1. Al16Co7Zr6 (Fm-3m): DFT (PBEsol) calculated density 5.44 g/cc, formation energy with respect to competing phases -5 meV/atom, density of states at the Fermi level 0.94 per eV per atom
2. Fr2VSe2S (C2/m): r2SCAN+rVV10 closest V–S contact distance 2.23 Å, closest V–Se contact distance 2.28 Å, closest Fr–Se contact distance 3.63 Å
3. hexagonal YGa2(11-20) contact to triclinic Fe3Al2Si3(001): r2SCAN+rVV10 with HSE06 band edges (remark: this method failed a lab check: a barrier's change between two metals on one substrate) Schottky barrier height for electrons 0.83 eV, Schottky barrier height for holes 0.17 eV
4. Rh5HfAs (P4/mmm): r2SCAN meta-GGA wavelength of the reflectance dip 660 nm, reflectance at the dip minimum 50 %
5. CrTlBr3 (Pm-3m): r2SCAN+U+rVV10 mean net atomic charge of Tl from Bader analysis 0.76 e, mean net atomic charge of Cr from Bader analysis 1.26 e, mean net atomic charge of Br from Bader analysis -0.67 e
6. Hg2Mn3Se4Te (Imm2): r2SCAN meta-GGA volume per atom 28.4 Å^3/atom
7. a-Al0.39Sn0.32Zn0.29O1.515: r2SCAN+rVV10 (remark: a learned potential made the glass; this method failed its lab check; its conductivities tend to be low) kAF (T = 300 K) 0.840 W/m·K, α(300 K) 0.336 mm²/s
8. Hf3GeN (Cmcm): r2SCAN meta-GGA average interband dielectric loss factor ε″ over the 800–2500 nm band 30
9. C8H8ClN3O5Ru (P-1): r2SCAN+rVV10 CBM effective mass 7.20 mₑ
10. Sr2Ga3 (Fdd2), Ge substituting for Ga (10-fold site), 1 in 18: DFT (PBEsol) density of states within about 0.4 eV of the Fermi energy 0.514 states/eV per atom
11. Lu2Ta2O7 (Fd-3m), electrons: HSE06+SOC peak relaxation-time-normalized power factor at room temperature with S at least 100 μV K⁻¹ in absolute value 8.2 ×10¹⁰ W/(m K² s)
12. CmCuZnAs2 (P3m1): r2SCAN meta-GGA volume per atom 20.0 Å^3/atom
13. In6MgCa2(11-20) (P-3m1), 9.6 Å thick: TM density of states within about 0.2 eV of the Fermi energy 0.568 states/eV per atom
14. A15 AuTi3: optB88-vdW site-resolved spin magnetic moment of Ti 0.00 Bohr magnetons
15. ZnCuAcP2 (P3m1): r2SCAN meta-GGA Vzz(Ac) -6.78 ×10²¹ V/m², (Vxx − Vyy)/Vzz at the Ac site 0.00, Vzz(Cu) 2.57 ×10²¹ V/m², (Vxx − Vyy)/Vzz at the Cu site 0.00, Cu NQCC (absolute value) 13.6 MHz, highest-frequency Cu NQR line 6.82 MHz
16. In4PtPd3 (R3): r2SCAN meta-GGA DOS(EF) (with SOC) 0.30 per eV per atom
17. ZnSr2O2Cl2 (C2/m): r2SCAN+D3(BJ)-ATM (remark: without LO-TO splitting) ω_max(Γ) 724 cm-1
18. C14H10CuN4O6S2 (P-1): r2SCAN+rVV10 shifted to the HSE06 gap n (λ = 589 nm, E at 44° to b) 1.51, principal refractive index at 589 nm (29° from a) 1.97, n (λ = 589 nm, E at 47° to b) 1.99
19. In2Sc4O9 (P-3c1): GW (G0W0 from r2SCAN) calculated band gap 5.85 eV
20. Nb2Ni (Fmmm): HSE06 hybrid DFT (remark: without LO-TO splitting) ω_max(Γ) 230 cm-1
21. Ti4GaP (P4/mcc): r2SCAN meta-GGA average interband dielectric loss factor ε″ over the 800–2500 nm band 39
22. FeNi2 (P-3m1): r2SCAN meta-GGA density of states within about 0.2 eV of the Fermi energy 0.762 states/eV per atom, mean Fermi speed 4.154 10⁵ m/s, spin polarization around the Fermi energy -65.20 %, maximum atom-resolved spin moment 2.994 Bohr magnetons
23. AlZnPSe (R3m), F substituting for Se (F_Se), optimal growth conditions for forming the defect: r2SCAN with HSE06 band edges formation energy for EF in the middle of the band gap 1.66 eV
24. Au11PdCa (C2/m): r2SCAN meta-GGA nearest-neighbour spacing d(Au–Au) 2.72 Å, closest Pd–Au contact distance 2.74 Å, closest Ca–Au contact distance 3.20 Å